{"formula": "hexagonal Pd5Ba", "sg": "P6/mmm, #191", "xc": "DFT (r2SCAN)", "phonon contribution to the entropy (T = 50 K) [J/(mol K)]": 39.0, "phonon contribution to the entropy (T = 100 K) [J/(mol K)]": 103.8, "phonon contribution to the entropy (T = 200 K) [J/(mol K)]": 193.8, "phonon contribution to the entropy (T = 298 K) [J/(mol K)]": 250.8, "phonon contribution to the entropy (T = 600 K) [J/(mol K)]": 353.4, "phonon contribution to the entropy (T = 1000 K) [J/(mol K)]": 429.6}
{"formula": "orthorhombic CuDyBaTe3", "sg": "Cmcm, #63", "xc": "r2SCAN+rVV10", "phonon contribution to the entropy (T = 50 K) [J/(mol K)]": 51.6, "phonon contribution to the entropy (T = 100 K) [J/(mol K)]": 124.8, "phonon contribution to the entropy (T = 200 K) [J/(mol K)]": 219.0, "phonon contribution to the entropy (T = 298 K) [J/(mol K)]": 276.6, "phonon contribution to the entropy (T = 600 K) [J/(mol K)]": 380.4, "phonon contribution to the entropy (T = 1000 K) [J/(mol K)]": 456.6}
{"formula": "hexagonal Al5Co2", "sg": "P63/mmc, #194", "xc": "DFT (r2SCAN)", "phonon contribution to the entropy (T = 50 K) [J/(mol K)]": 4.2, "phonon contribution to the entropy (T = 100 K) [J/(mol K)]": 30.1, "phonon contribution to the entropy (T = 200 K) [J/(mol K)]": 98.7, "phonon contribution to the entropy (T = 298 K) [J/(mol K)]": 154.7, "phonon contribution to the entropy (T = 600 K) [J/(mol K)]": 266.7, "phonon contribution to the entropy (T = 1000 K) [J/(mol K)]": 354.2}
{"formula": "alpha-AlAgO2", "xc": "DFT (r2SCAN)", "phonon contribution to the entropy (T = 50 K) [J/(mol K)]": 4.8, "phonon contribution to the entropy (T = 100 K) [J/(mol K)]": 17.2, "phonon contribution to the entropy (T = 200 K) [J/(mol K)]": 44.8, "phonon contribution to the entropy (T = 298 K) [J/(mol K)]": 70.4, "phonon contribution to the entropy (T = 600 K) [J/(mol K)]": 128.8, "phonon contribution to the entropy (T = 1000 K) [J/(mol K)]": 177.2}
{"formula": "tetragonal Al8CoZn3O16", "sg": "P-4m2, #115", "xc": "r2SCAN+U", "phonon contribution to the entropy (T = 50 K) [J/(mol K)]": 8, "phonon contribution to the entropy (T = 100 K) [J/(mol K)]": 53, "phonon contribution to the entropy (T = 200 K) [J/(mol K)]": 202, "phonon contribution to the entropy (T = 298 K) [J/(mol K)]": 361, "phonon contribution to the entropy (T = 600 K) [J/(mol K)]": 753, "phonon contribution to the entropy (T = 1000 K) [J/(mol K)]": 1086}
{"formula": "monoclinic AlAsSe3", "sg": "C2/m, #12", "xc": "r2SCAN+rVV10", "phonon contribution to the entropy (T = 50 K) [J/(mol K)]": 32.0, "phonon contribution to the entropy (T = 100 K) [J/(mol K)]": 73.0, "phonon contribution to the entropy (T = 200 K) [J/(mol K)]": 137.5, "phonon contribution to the entropy (T = 298 K) [J/(mol K)]": 182.0, "phonon contribution to the entropy (T = 600 K) [J/(mol K)]": 266.0, "phonon contribution to the entropy (T = 1000 K) [J/(mol K)]": 328.5}
{"formula": "trigonal Rh2LaO6", "sg": "P-31m, #162", "xc": "DFT (r2SCAN)", "phonon contribution to the entropy (T = 50 K) [J/(mol K)]": 17.1, "phonon contribution to the entropy (T = 100 K) [J/(mol K)]": 52.2, "phonon contribution to the entropy (T = 200 K) [J/(mol K)]": 123.3, "phonon contribution to the entropy (T = 298 K) [J/(mol K)]": 186.3, "phonon contribution to the entropy (T = 600 K) [J/(mol K)]": 322.2, "phonon contribution to the entropy (T = 1000 K) [J/(mol K)]": 432.0}
{"formula": "Sr2CaTe3", "sg": "P-3m1", "xc": "r2SCAN+rVV10", "phonon contribution to the entropy (T = 50 K) [J/(mol K)]": 41.4, "phonon contribution to the entropy (T = 100 K) [J/(mol K)]": 111.0, "phonon contribution to the entropy (T = 200 K) [J/(mol K)]": 203.4, "phonon contribution to the entropy (T = 298 K) [J/(mol K)]": 261.0, "phonon contribution to the entropy (T = 600 K) [J/(mol K)]": 364.2, "phonon contribution to the entropy (T = 1000 K) [J/(mol K)]": 440.4}
{"formula": "rhombohedral ZnLaSbS", "sg": "R-3m, #166", "xc": "r2SCAN+rVV10", "phonon contribution to the entropy (T = 50 K) [J/(mol K)]": 23.2, "phonon contribution to the entropy (T = 100 K) [J/(mol K)]": 62.4, "phonon contribution to the entropy (T = 200 K) [J/(mol K)]": 119.2, "phonon contribution to the entropy (T = 298 K) [J/(mol K)]": 156.4, "phonon contribution to the entropy (T = 600 K) [J/(mol K)]": 224.4, "phonon contribution to the entropy (T = 1000 K) [J/(mol K)]": 274.8}
{"formula": "monoclinic MoGaO3", "sg": "C2/c, #15", "xc": "r2SCAN+U", "phonon contribution to the entropy (T = 50 K) [J/(mol K)]": 5.5, "phonon contribution to the entropy (T = 100 K) [J/(mol K)]": 22.0, "phonon contribution to the entropy (T = 200 K) [J/(mol K)]": 60.5, "phonon contribution to the entropy (T = 298 K) [J/(mol K)]": 94.0, "phonon contribution to the entropy (T = 600 K) [J/(mol K)]": 167.5, "phonon contribution to the entropy (T = 1000 K) [J/(mol K)]": 228.0}
{"formula": "cubic RuAlBa2O6", "sg": "Fm-3m, #225", "xc": "DFT (r2SCAN)", "phonon contribution to the entropy (T = 50 K) [J/(mol K)]": 10, "phonon contribution to the entropy (T = 100 K) [J/(mol K)]": 43, "phonon contribution to the entropy (T = 200 K) [J/(mol K)]": 127, "phonon contribution to the entropy (T = 298 K) [J/(mol K)]": 199, "phonon contribution to the entropy (T = 600 K) [J/(mol K)]": 353, "phonon contribution to the entropy (T = 1000 K) [J/(mol K)]": 476}
{"formula": "orthorhombic BaF3", "sg": "Pmmn, #59", "xc": "DFT (r2SCAN)", "phonon contribution to the entropy (T = 50 K) [J/(mol K)]": 17.2, "phonon contribution to the entropy (T = 100 K) [J/(mol K)]": 48.4, "phonon contribution to the entropy (T = 200 K) [J/(mol K)]": 99.6, "phonon contribution to the entropy (T = 298 K) [J/(mol K)]": 135.2, "phonon contribution to the entropy (T = 600 K) [J/(mol K)]": 202.0, "phonon contribution to the entropy (T = 1000 K) [J/(mol K)]": 252.4}
{"formula": "monoclinic Si", "sg": "C2/m, #12", "measured": "Si (Fd-3m): standard entropy 18.83 J/(mol K) (298.15 K)", "xc": "DFT (r2SCAN)", "phonon contribution to the entropy (T = 50 K) [J/(mol K)]": 0.9, "phonon contribution to the entropy (T = 100 K) [J/(mol K)]": 4.2, "phonon contribution to the entropy (T = 200 K) [J/(mol K)]": 12.1, "phonon contribution to the entropy (T = 298 K) [J/(mol K)]": 19.3, "phonon contribution to the entropy (T = 600 K) [J/(mol K)]": 34.6, "phonon contribution to the entropy (T = 1000 K) [J/(mol K)]": 46.9}
{"formula": "Bi2Sn4Se7", "sg": "C2/m", "xc": "r2SCAN+rVV10", "phonon contribution to the entropy (T = 50 K) [J/(mol K)]": 129, "phonon contribution to the entropy (T = 100 K) [J/(mol K)]": 295, "phonon contribution to the entropy (T = 200 K) [J/(mol K)]": 500, "phonon contribution to the entropy (T = 298 K) [J/(mol K)]": 627, "phonon contribution to the entropy (T = 600 K) [J/(mol K)]": 852, "phonon contribution to the entropy (T = 1000 K) [J/(mol K)]": 1017}
{"formula": "orthorhombic MnBaKO4", "sg": "Pnma, #62", "xc": "r2SCAN+U", "phonon contribution to the entropy (T = 50 K) [J/(mol K)]": 22.4, "phonon contribution to the entropy (T = 100 K) [J/(mol K)]": 66.5, "phonon contribution to the entropy (T = 200 K) [J/(mol K)]": 139.3, "phonon contribution to the entropy (T = 298 K) [J/(mol K)]": 192.5, "phonon contribution to the entropy (T = 600 K) [J/(mol K)]": 299.6, "phonon contribution to the entropy (T = 1000 K) [J/(mol K)]": 385.0}
{"formula": "Rb2HgSnTe4", "sg": "I-42m", "xc": "r2SCAN+rVV10", "phonon contribution to the entropy (T = 50 K) [J/(mol K)]": 96.8, "phonon contribution to the entropy (T = 100 K) [J/(mol K)]": 201.6, "phonon contribution to the entropy (T = 200 K) [J/(mol K)]": 328.8, "phonon contribution to the entropy (T = 298 K) [J/(mol K)]": 406.4, "phonon contribution to the entropy (T = 600 K) [J/(mol K)]": 544.0, "phonon contribution to the entropy (T = 1000 K) [J/(mol K)]": 646.4}